Formula & Symmetry & System & Method & Result & experimental value \\
\hline
SnO(SO4) & C2/c, No. 15 & (100) surface, top layer O, then O and SnOS, from the bulk band edges & DFT (r2SCAN) & surface electron affinity (EA) 5.0 eV & - \\
Cd(NH3)2B6O10N2H6 & Fdd2, No. 43 & (110) surface, top layer H (out of NH4B2O2), then a half-occupied layer of O, B, NH3B2O2 (out of NH4B2O2) and H2O2, from the bulk band edges & hybrid DFT (HSE06) & surface electron affinity (EA) 1.7 eV & - \\
monoclinic WO2 & - & (011) surface, top layer O, then O and W4O4, from the bulk band edges & r2SCAN+U & surface electron affinity (EA) 4.4 eV & - \\
Ba3TiS5 & I4/mcm & (110) surface, ending in Ba over 2 S, from the bulk band edges & hybrid DFT (HSE06) & surface electron affinity (EA) 2.5 eV & - \\
BaPdWO6 & P312, No. 149 & (11-22) surface, top layer a half-occupied layer of O, then O, a half-occupied layer of O and BaPdW, from the bulk band edges & hybrid DFT (HSE06) & surface electron affinity (EA) 4.5 eV & - \\
SrCaMgP2 & - & (110) film, about 8 Å thick (on the ordered crystal's own axes), with Cd for the outermost Ca & DFT (LDA) & electron affinity (EA) 3.2 eV & - \\
CdS & R3m, No. 160 & (01-12) surface, top layer a half-occupied layer of S, then Cd, from the bulk band edges & hybrid DFT (HSE06) & surface electron affinity (EA) 5.0 eV & CdS (P63mc): surface electron affinity = 4.6 eV \\
CsSbF4 & C2, No. 5 & (100) surface, 11.3 Å film & r2SCAN+D3(BJ)-ATM & surface electron affinity (EA) 2.2 eV & - \\
Rb2Sb2Al2O7 & P-3m1 & (10-11) surface, 12.7 Å film & DFT (PBEsol) & surface electron affinity (EA) 2.8 eV & - \\
ZnScCrS4 & Imma & (110) surface, ending in half a plane of Zn over S, from the bulk band edges & hybrid DFT (HSE06) & surface electron affinity (EA) 4.3 eV & - \\
Cs2TeI4 & I4/mmm, No. 139 & (101) surface, 19.3 Å film & hybrid DFT (HSE06) & surface electron affinity (EA) 3.0 eV & - \\